Calculated properties

Task: estimate the r2SCAN result for tetragonal Th2RuIr3Si4 [P-4m2].
Answer: Drude plasma energy ħΩ_p 3.52 eV, rms band velocity at the Fermi level 4.49 ×10⁵ m/s, bulk resistivity × electron mean free path 18.6 ×10⁻¹⁶ Ω m², minimum unscreened plasma frequency 1.42 eV, plasma frequency along the direction where it is highest 4.19 eV and electrical resistivity times electron mean free path (ρ·λ) for transport along the best axis 13.3 ×10⁻¹⁶ Ω m²

Task: estimate the r2SCAN result for TiNb3Mo4 [Pmmm].
Answer: Drude plasma energy ħΩ_p 6.90 eV, rms band velocity at the Fermi level 5.66 ×10⁵ m/s, bulk resistivity × electron mean free path 6.69 ×10⁻¹⁶ Ω m², minimum unscreened plasma frequency 6.06 eV, plasma frequency along the direction where it is highest 7.76 eV and electrical resistivity times electron mean free path (ρ·λ) for transport along the best axis 5.39 ×10⁻¹⁶ Ω m²

Task: estimate the r2SCAN result for tetragonal LaSnOS2 [P4/nmm].
Answer: Drude plasma energy ħΩ_p 3.28 eV, rms band velocity at the Fermi level 6.43 ×10⁵ m/s, bulk resistivity × electron mean free path 30.0 ×10⁻¹⁶ Ω m², minimum unscreened plasma frequency 0.21 eV, plasma frequency along the direction where it is highest 4.02 eV and electrical resistivity times electron mean free path (ρ·λ) for transport along the best axis 20.0 ×10⁻¹⁶ Ω m²

Task: estimate the r2SCAN+rVV10 result for monoclinic La3PTe2 [C2/m].
Answer: Drude plasma energy ħΩ_p 3.23 eV, rms band velocity at the Fermi level 5.19 ×10⁵ m/s, bulk resistivity × electron mean free path 25.3 ×10⁻¹⁶ Ω m², minimum unscreened plasma frequency 2.73 eV, plasma frequency along the direction where it is highest 3.46 eV and electrical resistivity times electron mean free path (ρ·λ) for transport along the best axis 22.3 ×10⁻¹⁶ Ω m²

Task: estimate the r2SCAN result for Ca2La2In2N [I41/amd].
Answer: Drude plasma energy ħΩ_p 2.32 eV, rms band velocity at the Fermi level 3.63 ×10⁵ m/s, bulk resistivity × electron mean free path 35.7 ×10⁻¹⁶ Ω m², minimum unscreened plasma frequency 1.33 eV, plasma frequency along the direction where it is highest 2.68 eV and electrical resistivity times electron mean free path (ρ·λ) for transport along the best axis 26.1 ×10⁻¹⁶ Ω m²

Task: estimate the r2SCAN result for orthorhombic La3Cu3Zn [Cmcm].
Answer: Drude plasma energy ħΩ_p 2.62 eV, rms band velocity at the Fermi level 2.56 ×10⁵ m/s, bulk resistivity × electron mean free path 19.6 ×10⁻¹⁶ Ω m², minimum unscreened plasma frequency 2.47 eV, plasma frequency along the direction where it is highest 2.79 eV and electrical resistivity times electron mean free path (ρ·λ) for transport along the best axis 18.3 ×10⁻¹⁶ Ω m²

Task: estimate the r2SCAN result for triclinic Hf2Zr13 [P-1].
Answer: Drude plasma energy ħΩ_p 2.87 eV, rms band velocity at the Fermi level 2.97 ×10⁵ m/s, bulk resistivity × electron mean free path 19.6 ×10⁻¹⁶ Ω m², minimum unscreened plasma frequency 2.65 eV, plasma frequency along the direction where it is highest 3.03 eV and electrical resistivity times electron mean free path (ρ·λ) for transport along the best axis 17.1 ×10⁻¹⁶ Ω m²

Q: What does r2SCAN give for tetragonal Sr2LaMg [P4mm]?
A: The Drude plasma energy ħΩ_p is 1.76 eV, the rms band velocity at the Fermi level is 2.50 ×10⁵ m/s, the bulk resistivity × electron mean free path is 46.4 ×10⁻¹⁶ Ω m², the minimum unscreened plasma frequency is 0.76 eV, the plasma frequency along the direction where it is highest is 2.08 eV and the electrical resistivity times electron mean free path (ρ·λ) for transport along the best axis is 34.2 ×10⁻¹⁶ Ω m².

Task: estimate the r2SCAN result for tetragonal Cu2PdSnS4 [I-42m].
Answer: Drude plasma energy ħΩ_p 3.12 eV, rms band velocity at the Fermi level 3.21 ×10⁵ m/s, bulk resistivity × electron mean free path 17.7 ×10⁻¹⁶ Ω m², minimum unscreened plasma frequency 3.00 eV, plasma frequency along the direction where it is highest 3.34 eV and electrical resistivity times electron mean free path (ρ·λ) for transport along the best axis 16.1 ×10⁻¹⁶ Ω m²

Task: estimate the r2SCAN result for orthorhombic Sc3AuGa3 [Imm2].
Answer: Drude plasma energy ħΩ_p 3.48 eV, rms band velocity at the Fermi level 4.02 ×10⁵ m/s, bulk resistivity × electron mean free path 17.4 ×10⁻¹⁶ Ω m², minimum unscreened plasma frequency 1.97 eV, plasma frequency along the direction where it is highest 4.96 eV and electrical resistivity times electron mean free path (ρ·λ) for transport along the best axis 9.38 ×10⁻¹⁶ Ω m²

Task: estimate the r2SCAN result for trigonal Mg7Ag2In [P3m1].
Answer: Drude plasma energy ħΩ_p 5.74 eV, rms band velocity at the Fermi level 8.66 ×10⁵ m/s, bulk resistivity × electron mean free path 13.8 ×10⁻¹⁶ Ω m², minimum unscreened plasma frequency 4.93 eV, plasma frequency along the direction where it is highest 6.11 eV and electrical resistivity times electron mean free path (ρ·λ) for transport along the best axis 12.5 ×10⁻¹⁶ Ω m²

Task: estimate the r2SCAN result for orthorhombic Ta6Cr5Al [Immm].
Answer: Drude plasma energy ħΩ_p 3.49 eV, rms band velocity at the Fermi level 2.99 ×10⁵ m/s, bulk resistivity × electron mean free path 12.9 ×10⁻¹⁶ Ω m², minimum unscreened plasma frequency 2.60 eV, plasma frequency along the direction where it is highest 4.04 eV and electrical resistivity times electron mean free path (ρ·λ) for transport along the best axis 9.96 ×10⁻¹⁶ Ω m²

Q: What does r2SCAN give for tetragonal CaHfAu4 [P4/mmm]?
A: The Drude plasma energy ħΩ_p is 3.94 eV, the rms band velocity at the Fermi level is 5.78 ×10⁵ m/s, the bulk resistivity × electron mean free path is 19.6 ×10⁻¹⁶ Ω m², the minimum unscreened plasma frequency is 3.07 eV, the plasma frequency along the direction where it is highest is 4.31 eV and the electrical resistivity times electron mean free path (ρ·λ) for transport along the best axis is 16.3 ×10⁻¹⁶ Ω m².

Task: estimate the r2SCAN result for Ho2Cr2C3 [C2/m].
Answer: Drude plasma energy ħΩ_p 2.19 eV, rms band velocity at the Fermi level 2.57 ×10⁵ m/s, bulk resistivity × electron mean free path 27.2 ×10⁻¹⁶ Ω m², minimum unscreened plasma frequency 1.56 eV, plasma frequency along the direction where it is highest 3.01 eV and electrical resistivity times electron mean free path (ρ·λ) for transport along the best axis 14.7 ×10⁻¹⁶ Ω m²

Q: What does r2SCAN give for orthorhombic Pd8Cu2Se [Immm]?
A: The Drude plasma energy ħΩ_p is 3.66 eV, the rms band velocity at the Fermi level is 3.68 ×10⁵ m/s, the bulk resistivity × electron mean free path is 15.2 ×10⁻¹⁶ Ω m², the minimum unscreened plasma frequency is 3.42 eV, the plasma frequency along the direction where it is highest is 3.92 eV and the electrical resistivity times electron mean free path (ρ·λ) for transport along the best axis is 14.7 ×10⁻¹⁶ Ω m².

Task: estimate the r2SCAN result for orthorhombic IrGa3 [Cmcm].
Answer: Drude plasma energy ħΩ_p 4.44 eV, rms band velocity at the Fermi level 6.32 ×10⁵ m/s, bulk resistivity × electron mean free path 16.9 ×10⁻¹⁶ Ω m², minimum unscreened plasma frequency 3.37 eV, plasma frequency along the direction where it is highest 5.02 eV and electrical resistivity times electron mean free path (ρ·λ) for transport along the best axis 13.5 ×10⁻¹⁶ Ω m²

Q: What does r2SCAN give for Pt3Si [P4/mbm]?
A: The Drude plasma energy ħΩ_p is 1.92 eV, the rms band velocity at the Fermi level is 3.49 ×10⁵ m/s, the bulk resistivity × electron mean free path is 50.1 ×10⁻¹⁶ Ω m², the minimum unscreened plasma frequency is 1.83 eV, the plasma frequency along the direction where it is highest is 1.97 eV and the electrical resistivity times electron mean free path (ρ·λ) for transport along the best axis is 48.9 ×10⁻¹⁶ Ω m².

Q: What does r2SCAN+rVV10 give for tetragonal CsAlSi [P4/nmm]?
A: The Drude plasma energy ħΩ_p is 2.06 eV, the rms band velocity at the Fermi level is 5.20 ×10⁵ m/s, the bulk resistivity × electron mean free path is 67.4 ×10⁻¹⁶ Ω m², the minimum unscreened plasma frequency is 0.35 eV, the plasma frequency along the direction where it is highest is 2.51 eV and the electrical resistivity times electron mean free path (ρ·λ) for transport along the best axis is 45.6 ×10⁻¹⁶ Ω m².

Task: estimate the r2SCAN result for monoclinic La4Ni2Ga5 [P2/m].
Answer: Drude plasma energy ħΩ_p 2.39 eV, rms band velocity at the Fermi level 2.40 ×10⁵ m/s, bulk resistivity × electron mean free path 23.3 ×10⁻¹⁶ Ω m², minimum unscreened plasma frequency 2.22 eV, plasma frequency along the direction where it is highest 2.51 eV and electrical resistivity times electron mean free path (ρ·λ) for transport along the best axis 21.9 ×10⁻¹⁶ Ω m²

Task: estimate the r2SCAN result for tetragonal Zr4RhAl [I422].
Answer: Drude plasma energy ħΩ_p 2.89 eV, rms band velocity at the Fermi level 2.86 ×10⁵ m/s, bulk resistivity × electron mean free path 18.0 ×10⁻¹⁶ Ω m², minimum unscreened plasma frequency 2.11 eV, plasma frequency along the direction where it is highest 4.03 eV and electrical resistivity times electron mean free path (ρ·λ) for transport along the best axis 10.2 ×10⁻¹⁶ Ω m²

Task: estimate the r2SCAN result for trigonal Ra3Bi2MgO9 [P-3m1].
Answer: Drude plasma energy ħΩ_p 0.50 eV, rms band velocity at the Fermi level 2.20 ×10⁵ m/s, bulk resistivity × electron mean free path 664 ×10⁻¹⁶ Ω m², minimum unscreened plasma frequency 0.50 eV, plasma frequency along the direction where it is highest 0.51 eV and electrical resistivity times electron mean free path (ρ·λ) for transport along the best axis 649 ×10⁻¹⁶ Ω m²

Q: What does r2SCAN give for tetragonal Pd5AgBi2 [I4/mmm]?
A: The Drude plasma energy ħΩ_p is 4.87 eV, the rms band velocity at the Fermi level is 6.77 ×10⁵ m/s, the bulk resistivity × electron mean free path is 14.8 ×10⁻¹⁶ Ω m², the minimum unscreened plasma frequency is 4.53 eV, the plasma frequency along the direction where it is highest is 5.03 eV and the electrical resistivity times electron mean free path (ρ·λ) for transport along the best axis is 14.0 ×10⁻¹⁶ Ω m².

Task: estimate the r2SCAN result for ScCu8In3 [R3m].
Answer: Drude plasma energy ħΩ_p 3.90 eV, rms band velocity at the Fermi level 6.89 ×10⁵ m/s, bulk resistivity × electron mean free path 23.2 ×10⁻¹⁶ Ω m², minimum unscreened plasma frequency 3.63 eV, plasma frequency along the direction where it is highest 4.03 eV and electrical resistivity times electron mean free path (ρ·λ) for transport along the best axis 22.1 ×10⁻¹⁶ Ω m²

Task: estimate the r2SCAN result for tetragonal ordered Hf3In0.5Al0.5 [P4/mmm].
Answer: Drude plasma energy ħΩ_p 3.26 eV, rms band velocity at the Fermi level 3.40 ×10⁵ m/s, bulk resistivity × electron mean free path 16.4 ×10⁻¹⁶ Ω m², minimum unscreened plasma frequency 3.15 eV, plasma frequency along the direction where it is highest 3.32 eV and electrical resistivity times electron mean free path (ρ·λ) for transport along the best axis 15.8 ×10⁻¹⁶ Ω m²

Q: What does r2SCAN give for FeIr5In4 [P4/mmm]?
A: The Drude plasma energy ħΩ_p is 3.88 eV, the rms band velocity at the Fermi level is 4.93 ×10⁵ m/s, the bulk resistivity × electron mean free path is 17.9 ×10⁻¹⁶ Ω m², the minimum unscreened plasma frequency is 2.54 eV, the plasma frequency along the direction where it is highest is 4.39 eV and the electrical resistivity times electron mean free path (ρ·λ) for transport along the best axis is 14.2 ×10⁻¹⁶ Ω m².

Q: What does r2SCAN give for trigonal Y2MgZn6 [P-3m1]?
A: The Drude plasma energy ħΩ_p is 5.09 eV, the rms band velocity at the Fermi level is 5.35 ×10⁵ m/s, the bulk resistivity × electron mean free path is 11.0 ×10⁻¹⁶ Ω m², the minimum unscreened plasma frequency is 4.96 eV, the plasma frequency along the direction where it is highest is 5.16 eV and the electrical resistivity times electron mean free path (ρ·λ) for transport along the best axis is 10.9 ×10⁻¹⁶ Ω m².

Task: estimate the r2SCAN+rVV10 result for monoclinic Ba5P5I3 [C2/m].
Answer: Drude plasma energy ħΩ_p 1.27 eV, rms band velocity at the Fermi level 3.94 ×10⁵ m/s, bulk resistivity × electron mean free path 123 ×10⁻¹⁶ Ω m², minimum unscreened plasma frequency 0.06 eV, plasma frequency along the direction where it is highest 2.08 eV and electrical resistivity times electron mean free path (ρ·λ) for transport along the best axis 45.4 ×10⁻¹⁶ Ω m²

Q: What does r2SCAN give for Pd7AgTe2 [I4/mmm]?
A: The Drude plasma energy ħΩ_p is 4.23 eV, the rms band velocity at the Fermi level is 4.98 ×10⁵ m/s, the bulk resistivity × electron mean free path is 16.1 ×10⁻¹⁶ Ω m², the minimum unscreened plasma frequency is 3.73 eV, the plasma frequency along the direction where it is highest is 5.10 eV and the electrical resistivity times electron mean free path (ρ·λ) for transport along the best axis is 12.7 ×10⁻¹⁶ Ω m².

Task: estimate the r2SCAN result for hexagonal CaPd2Au3 [P6/mmm].
Answer: Drude plasma energy ħΩ_p 5.33 eV, rms band velocity at the Fermi level 9.11 ×10⁵ m/s, bulk resistivity × electron mean free path 16.7 ×10⁻¹⁶ Ω m², minimum unscreened plasma frequency 5.04 eV, plasma frequency along the direction where it is highest 5.47 eV and electrical resistivity times electron mean free path (ρ·λ) for transport along the best axis 16.4 ×10⁻¹⁶ Ω m²

Task: estimate the r2SCAN result for tetragonal Ba2SrCaPt [P4/mmm].
Answer: Drude plasma energy ħΩ_p 2.69 eV, rms band velocity at the Fermi level 4.08 ×10⁵ m/s, bulk resistivity × electron mean free path 30.5 ×10⁻¹⁶ Ω m², minimum unscreened plasma frequency 2.61 eV, plasma frequency along the direction where it is highest 2.84 eV and electrical resistivity times electron mean free path (ρ·λ) for transport along the best axis 26.9 ×10⁻¹⁶ Ω m²

Q: What does r2SCAN give for orthorhombic Co2NiGe2 [Pmma]?
A: The Drude plasma energy ħΩ_p is 4.12 eV, the rms band velocity at the Fermi level is 4.21 ×10⁵ m/s, the bulk resistivity × electron mean free path is 12.7 ×10⁻¹⁶ Ω m², the minimum unscreened plasma frequency is 2.50 eV, the plasma frequency along the direction where it is highest is 6.14 eV and the electrical resistivity times electron mean free path (ρ·λ) for transport along the best axis is 6.08 ×10⁻¹⁶ Ω m².

Task: estimate the r2SCAN result for orthorhombic Sr2RhIr2 [Immm].
Answer: Drude plasma energy ħΩ_p 4.95 eV, rms band velocity at the Fermi level 6.86 ×10⁵ m/s, bulk resistivity × electron mean free path 15.3 ×10⁻¹⁶ Ω m², minimum unscreened plasma frequency 1.22 eV, plasma frequency along the direction where it is highest 6.55 eV and electrical resistivity times electron mean free path (ρ·λ) for transport along the best axis 9.06 ×10⁻¹⁶ Ω m²